Formula & Space group & Theory & Magnetic moment [μB/formula unit] \\
\hline
Sc$_{15}$MgC$_{8}$ & P3m1 & r²SCAN & 1.14 \\